First-principles data

Ni4In3Sn3 in P3m1, trigonal by PET-OMat-S (machine-learned potential) => unit cell volume (Z = 1) 191.6 Å³, volume per atom 19.16 Å³
V4C3 in Cmmm, orthorhombic by DFT-r2SCAN => unit cell volume 138.0 Å³, number of atoms in the cell 14, volume per atom 9.860 Å³
Mn8Ge in I4/mmm by PET-OMat-S (machine-learned potential) => unit cell volume (18 atoms) 201.7 Å³
Ag7Si in Fm-3m by MACE-MPA-0 (machine-learned potential) => unit cell volume 562.0 Å³, number of formula units Z 4
Na2FeO4 (sodium ferrate) in Cmcm, orthorhombic by PET-OMat-S (machine-learned potential) => unit cell volume (28 atoms) 397.0 Å³, volume per atom 14.18 Å³
Cu2ThBr6 in P-31m, trigonal by MACE-MPA-0+D3(BJ) (machine-learned potential) => unit cell volume (9 atoms) 246.6 Å³
Zr4Fe2Pt2SbAs3 in C2 by DFT-r2SCAN => unit cell volume 446.6 Å³, number of formula units Z 2, volume per atom 18.61 Å³
Zr4Al in I4/m, tetragonal by DFT-HSE06 => unit cell volume (Z = 2) 216.9 Å³, volume per atom 21.69 Å³
Sc4Sb3Se in Cmmm by DFT-r2SCAN => unit cell volume 387.2 Å³, number of formula units Z 2
LiPb2LaTi4O12 in I4/mmm, tetragonal by DFT (LDA) => unit cell volume 459.1 Å³, number of atoms in the cell 40, volume per atom 11.48 Å³
LiZn7 in P-6m2 by DFT (LDA) => unit cell volume (8 atoms) 103.8 Å³
Sr3Fe2WO9 in P63/mmc, hexagonal by PBE+U => unit cell volume 393.3 Å³, number of atoms in the cell 30, volume per atom 13.11 Å³